Computed values

HSE06+SOC run on Nb2Rh2InSb in I-42d, No. 122 finished: undoped electrical conductivity over relaxation time at 600 K = 0.0016 ×10¹⁸ per Ω m s, undoped electrical conductivity over relaxation time at 900 K = 0.045 ×10¹⁸ per Ω m s
HSE06+SOC run on SrYCuTe2S in Cmcm, No. 63 finished: intrinsic electrical conductivity in the a direction divided by the relaxation time at 600 K = 0.00022 ×10¹⁸ per Ω m s, intrinsic electrical conductivity in the a direction divided by the relaxation time at 900 K = 0.013 ×10¹⁸ per Ω m s, intrinsic σ/τ along b at 600 K = 0.00012 ×10¹⁸ per Ω m s, intrinsic σ/τ along b at 900 K = 0.0067 ×10¹⁸ per Ω m s, c-axis electrical conductivity per relaxation time σ/τ of the undoped material at 600 K = 5.4e-05 ×10¹⁸ per Ω m s, c-axis electrical conductivity per relaxation time σ/τ of the undoped material at 900 K = 0.0029 ×10¹⁸ per Ω m s
r²SCAN+SOC run on HfIr3B4 in P63/m (remark: The undoped crystal's own electrons and holes change the coefficient by 10 μV/K or more up to 10²¹ per cm³ at 300 K, up to 10²¹ at 600 K and up to 10²¹ at 900 K, and the second set's often at heavier doping and lower temperature too. Those values, of which some even have their sign reversed, hang on the overlap, and on giving electrons and holes the same relaxation time. r2SCAN can close a real gap. HSE06 gives these bands no gap) finished: intrinsic electrical conductivity in the a direction divided by the relaxation time at room temperature = 97 ×10¹⁸ per Ω m s, intrinsic electrical conductivity in the a direction divided by the relaxation time at 600 K = 88 ×10¹⁸ per Ω m s, intrinsic electrical conductivity in the a direction divided by the relaxation time at 900 K = 81 ×10¹⁸ per Ω m s, c-axis electrical conductivity per relaxation time σ/τ of the undoped material at room temperature = 290 ×10¹⁸ per Ω m s, c-axis electrical conductivity per relaxation time σ/τ of the undoped material at 600 K = 270 ×10¹⁸ per Ω m s, c-axis electrical conductivity per relaxation time σ/τ of the undoped material at 900 K = 250 ×10¹⁸ per Ω m s
r²SCAN+SOC run on Ca2Ga2Se2S3 in P-3m1, No. 164 finished: intrinsic electrical conductivity in the a direction divided by the relaxation time at 900 K = 0.0029 ×10¹⁸ per Ω m s, c-axis electrical conductivity per relaxation time σ/τ of the undoped material at 900 K = 0.00032 ×10¹⁸ per Ω m s
r²SCAN+SOC run on Rh2UO6 in P42/mnm, No. 136 (remark: The undoped crystal's own electrons and holes change the coefficient by 10 μV/K or more up to 10¹⁹ per cm³ at 600 K and up to 10²⁰ at 900 K, and the second set's often at heavier doping and lower temperature too. Those values hang on the gap, and on giving electrons and holes the same relaxation time. r2SCAN usually makes a gap too narrow. HSE06 gives these bands a gap of 1.96 eV) finished: undoped electrical conductivity over relaxation time at room temperature = 0.00072 ×10¹⁸ per Ω m s, undoped electrical conductivity over relaxation time at 600 K = 0.19 ×10¹⁸ per Ω m s, undoped electrical conductivity over relaxation time at 900 K = 1.2 ×10¹⁸ per Ω m s
HSE06+SOC run on half-Heusler YNiSb finished: undoped electrical conductivity over relaxation time at room temperature = 0.0023 ×10¹⁸ per Ω m s, undoped electrical conductivity over relaxation time at 600 K = 0.25 ×10¹⁸ per Ω m s, undoped electrical conductivity over relaxation time at 900 K = 1.5 ×10¹⁸ per Ω m s
r²SCAN+SOC run on RbSb2Se4 in P-1 (remark: The undoped crystal's own electrons and holes change the coefficient by 10 μV/K or more up to 10¹⁸ per cm³ at 900 K, and the second set's often at heavier doping and lower temperature too. Those values hang on the gap, and on giving electrons and holes the same relaxation time. r2SCAN usually makes a gap too narrow. HSE06 gives these bands a gap of 1.56 eV) finished: undoped electrical conductivity over relaxation time at 600 K = 6.5e-05 ×10¹⁸ per Ω m s, undoped electrical conductivity over relaxation time at 900 K = 0.0055 ×10¹⁸ per Ω m s
HSE06+SOC run on ScCuSi in P-62m, No. 189 finished: intrinsic electrical conductivity in the a direction divided by the relaxation time at room temperature = 66 ×10¹⁸ per Ω m s, intrinsic electrical conductivity in the a direction divided by the relaxation time at 600 K = 66 ×10¹⁸ per Ω m s, intrinsic electrical conductivity in the a direction divided by the relaxation time at 900 K = 67 ×10¹⁸ per Ω m s, c-axis electrical conductivity per relaxation time σ/τ of the undoped material at room temperature = 180 ×10¹⁸ per Ω m s, c-axis electrical conductivity per relaxation time σ/τ of the undoped material at 600 K = 170 ×10¹⁸ per Ω m s, c-axis electrical conductivity per relaxation time σ/τ of the undoped material at 900 K = 170 ×10¹⁸ per Ω m s
HSE06+SOC run on NaCl-type YBi finished: undoped electrical conductivity over relaxation time at room temperature = 140 ×10¹⁸ per Ω m s, undoped electrical conductivity over relaxation time at 600 K = 140 ×10¹⁸ per Ω m s, undoped electrical conductivity over relaxation time at 900 K = 140 ×10¹⁸ per Ω m s
r²SCAN+SOC run on ZnScRhO4 in Imma, No. 74 (remark: The undoped crystal's own electrons and holes change the coefficient by 10 μV/K or more up to 10¹⁸ per cm³ at 900 K, and the second set's often at heavier doping and lower temperature too. Those values hang on the gap, and on giving electrons and holes the same relaxation time. r2SCAN usually makes a gap too narrow. HSE06 gives these bands a gap of 2.66 eV) finished: intrinsic electrical conductivity in the a direction divided by the relaxation time at 600 K = 6.5e-05 ×10¹⁸ per Ω m s, intrinsic electrical conductivity in the a direction divided by the relaxation time at 900 K = 0.0056 ×10¹⁸ per Ω m s, intrinsic σ/τ along b at 600 K = 6.9e-05 ×10¹⁸ per Ω m s, intrinsic σ/τ along b at 900 K = 0.0058 ×10¹⁸ per Ω m s, c-axis electrical conductivity per relaxation time σ/τ of the undoped material at 600 K = 6.8e-05 ×10¹⁸ per Ω m s, c-axis electrical conductivity per relaxation time σ/τ of the undoped material at 900 K = 0.0060 ×10¹⁸ per Ω m s
HSE06+SOC run on InGaTe3 in Cc, No. 9 finished: undoped electrical conductivity over relaxation time at 600 K = 5.5e-05 ×10¹⁸ per Ω m s, undoped electrical conductivity over relaxation time at 900 K = 0.0050 ×10¹⁸ per Ω m s
r²SCAN+SOC run on Cu3AsS4 in Pmn21, No. 31 (remark: The undoped crystal's own electrons and holes change the coefficient by 10 μV/K or more up to 10¹⁸ per cm³ at 300 K, up to 10²⁰ at 600 K and up to 10²⁰ at 900 K, and the second set's often at heavier doping and lower temperature too. Those values, of which some even have their sign reversed, hang on the gap, and on giving electrons and holes the same relaxation time. r2SCAN usually makes a gap too narrow. HSE06 gives these bands a gap of 0.94 eV) finished: undoped electrical conductivity over relaxation time at room temperature = 0.052 ×10¹⁸ per Ω m s, undoped electrical conductivity over relaxation time at 600 K = 0.69 ×10¹⁸ per Ω m s, undoped electrical conductivity over relaxation time at 900 K = 2.5 ×10¹⁸ per Ω m s
r²SCAN+SOC run on OsSbTe in P21/c, No. 14 (remark: The undoped crystal's own electrons and holes change the coefficient by 10 μV/K or more up to 10¹⁹ per cm³ at 900 K, and the second set's often at heavier doping and lower temperature too. Those values hang on the gap, and on giving electrons and holes the same relaxation time. r2SCAN usually makes a gap too narrow. HSE06 gives these bands a gap of 1.34 eV) finished: electrical conductivity per relaxation time σ/τ of the undoped material in its most conductive direction at 600 K = 0.0014 ×10¹⁸ per Ω m s, electrical conductivity per relaxation time σ/τ of the undoped material in its most conductive direction at 900 K = 0.047 ×10¹⁸ per Ω m s, undoped conductivity-to-relaxation-time ratio in the second most conductive principal direction at 600 K = 0.00096 ×10¹⁸ per Ω m s, undoped conductivity-to-relaxation-time ratio in the second most conductive principal direction at 900 K = 0.037 ×10¹⁸ per Ω m s, undoped electrical conductivity over relaxation time along the third principal axis at 600 K = 0.00083 ×10¹⁸ per Ω m s, undoped electrical conductivity over relaxation time along the third principal axis at 900 K = 0.029 ×10¹⁸ per Ω m s
HSE06+SOC run on LaSe2 in P21/c, No. 14 finished: electrical conductivity per relaxation time σ/τ of the undoped material in its most conductive direction at 600 K = 0.024 ×10¹⁸ per Ω m s, electrical conductivity per relaxation time σ/τ of the undoped material in its most conductive direction at 900 K = 0.34 ×10¹⁸ per Ω m s, undoped conductivity-to-relaxation-time ratio in the second most conductive principal direction at 600 K = 0.016 ×10¹⁸ per Ω m s, undoped conductivity-to-relaxation-time ratio in the second most conductive principal direction at 900 K = 0.23 ×10¹⁸ per Ω m s, undoped electrical conductivity over relaxation time along the third principal axis at 600 K = 0.0042 ×10¹⁸ per Ω m s, undoped electrical conductivity over relaxation time along the third principal axis at 900 K = 0.059 ×10¹⁸ per Ω m s
r²SCAN+SOC run on GeSb2Te4 in R3m (remark: The undoped crystal's own electrons and holes change the coefficient by 10 μV/K or more up to 10¹⁹ per cm³ at 300 K, up to 10²⁰ at 600 K and up to 10²⁰ at 900 K, and the second set's often at heavier doping and lower temperature too. Those values hang on the overlap, and on giving electrons and holes the same relaxation time. r2SCAN can close a real gap. HSE06 gives these bands no gap) finished: undoped electrical conductivity over relaxation time at room temperature = 3.4 ×10¹⁸ per Ω m s, undoped electrical conductivity over relaxation time at 600 K = 6.1 ×10¹⁸ per Ω m s, undoped electrical conductivity over relaxation time at 900 K = 9.8 ×10¹⁸ per Ω m s
HSE06+SOC run on K2AuBi in Cmcm, No. 63 finished: undoped electrical conductivity over relaxation time at 900 K = 0.0049 ×10¹⁸ per Ω m s
r²SCAN+SOC run on AuSnAs in C2, No. 5 (remark: The undoped crystal's own electrons and holes change the coefficient by 10 μV/K or more up to 10¹⁹ per cm³ at 300 K, up to 10²⁰ at 600 K and up to 10²⁰ at 900 K, and the second set's often at heavier doping and lower temperature too. Those values, of which some even have their sign reversed, hang on the gap, and on giving electrons and holes the same relaxation time. r2SCAN usually makes a gap too narrow. HSE06 gives these bands a gap of 0.14 eV) finished: undoped electrical conductivity over relaxation time at room temperature = 0.96 ×10¹⁸ per Ω m s, undoped electrical conductivity over relaxation time at 600 K = 4.5 ×10¹⁸ per Ω m s, undoped electrical conductivity over relaxation time at 900 K = 11 ×10¹⁸ per Ω m s
HSE06+SOC run on BaCu2P4 in Fddd, No. 70 finished: intrinsic electrical conductivity in the a direction divided by the relaxation time at room temperature = 11 ×10¹⁸ per Ω m s, intrinsic electrical conductivity in the a direction divided by the relaxation time at 600 K = 14 ×10¹⁸ per Ω m s, intrinsic electrical conductivity in the a direction divided by the relaxation time at 900 K = 17 ×10¹⁸ per Ω m s, intrinsic σ/τ along b at room temperature = 15 ×10¹⁸ per Ω m s, intrinsic σ/τ along b at 600 K = 17 ×10¹⁸ per Ω m s, intrinsic σ/τ along b at 900 K = 20 ×10¹⁸ per Ω m s
r²SCAN+SOC run on AgVF6 in P42/mcm, No. 132 (remark: The undoped crystal's own electrons and holes change the coefficient by 10 μV/K or more up to 10¹⁹ per cm³ at 900 K, and the second set's often at heavier doping and lower temperature too. Those values hang on the gap, and on giving electrons and holes the same relaxation time. r2SCAN usually makes a gap too narrow. HSE06 gives these bands a gap of 2.40 eV; The holes are so heavy that they may hop rather than move in bands, which the calculation assumes) finished: intrinsic electrical conductivity in the a direction divided by the relaxation time at 600 K = 7.5e-05 ×10¹⁸ per Ω m s, intrinsic electrical conductivity in the a direction divided by the relaxation time at 900 K = 0.0048 ×10¹⁸ per Ω m s, c-axis electrical conductivity per relaxation time σ/τ of the undoped material at 600 K = 8.1e-05 ×10¹⁸ per Ω m s, c-axis electrical conductivity per relaxation time σ/τ of the undoped material at 900 K = 0.0053 ×10¹⁸ per Ω m s
HSE06+SOC run on IrGa3 in P42/mnm, No. 136 finished: intrinsic electrical conductivity in the a direction divided by the relaxation time at room temperature = 1.8 ×10¹⁸ per Ω m s, intrinsic electrical conductivity in the a direction divided by the relaxation time at 600 K = 3.6 ×10¹⁸ per Ω m s, intrinsic electrical conductivity in the a direction divided by the relaxation time at 900 K = 6.0 ×10¹⁸ per Ω m s, c-axis electrical conductivity per relaxation time σ/τ of the undoped material at room temperature = 3.4 ×10¹⁸ per Ω m s, c-axis electrical conductivity per relaxation time σ/τ of the undoped material at 600 K = 7.5 ×10¹⁸ per Ω m s, c-axis electrical conductivity per relaxation time σ/τ of the undoped material at 900 K = 13 ×10¹⁸ per Ω m s
HSE06+SOC run on orthorhombic PdSe2 in Pbca, No. 61 finished: undoped electrical conductivity over relaxation time at room temperature = 6.2e-05 ×10¹⁸ per Ω m s, undoped electrical conductivity over relaxation time at 600 K = 0.039 ×10¹⁸ per Ω m s, undoped electrical conductivity over relaxation time at 900 K = 0.42 ×10¹⁸ per Ω m s
r²SCAN+SOC run on HgAs2O6 in P-31m, No. 162 finished: intrinsic electrical conductivity in the a direction divided by the relaxation time at 900 K = 0.0022 ×10¹⁸ per Ω m s, c-axis electrical conductivity per relaxation time σ/τ of the undoped material at 900 K = 0.0023 ×10¹⁸ per Ω m s
HSE06+SOC run on SnNb3S6 in P63/mcm finished: intrinsic electrical conductivity in the a direction divided by the relaxation time at room temperature = 180 ×10¹⁸ per Ω m s, intrinsic electrical conductivity in the a direction divided by the relaxation time at 600 K = 180 ×10¹⁸ per Ω m s, intrinsic electrical conductivity in the a direction divided by the relaxation time at 900 K = 180 ×10¹⁸ per Ω m s, c-axis electrical conductivity per relaxation time σ/τ of the undoped material at room temperature = 3.8 ×10¹⁸ per Ω m s, c-axis electrical conductivity per relaxation time σ/τ of the undoped material at 600 K = 4.3 ×10¹⁸ per Ω m s, c-axis electrical conductivity per relaxation time σ/τ of the undoped material at 900 K = 5.1 ×10¹⁸ per Ω m s
r²SCAN+SOC run on YSeS in Immm, No. 71 (remark: The undoped crystal's own electrons and holes change the coefficient by 10 μV/K or more up to 10¹⁸ per cm³ at 600 K and up to 10²⁰ at 900 K, and the second set's often at heavier doping and lower temperature too. Those values, of which some even have their sign reversed, hang on the gap, and on giving electrons and holes the same relaxation time. r2SCAN usually makes a gap too narrow. HSE06 gives these bands a gap of 1.24 eV) finished: intrinsic electrical conductivity in the a direction divided by the relaxation time at 600 K = 0.014 ×10¹⁸ per Ω m s, intrinsic electrical conductivity in the a direction divided by the relaxation time at 900 K = 0.21 ×10¹⁸ per Ω m s, intrinsic σ/τ along b at 600 K = 0.095 ×10¹⁸ per Ω m s, intrinsic σ/τ along b at 900 K = 1.5 ×10¹⁸ per Ω m s, c-axis electrical conductivity per relaxation time σ/τ of the undoped material at 600 K = 0.00055 ×10¹⁸ per Ω m s, c-axis electrical conductivity per relaxation time σ/τ of the undoped material at 900 K = 0.0087 ×10¹⁸ per Ω m s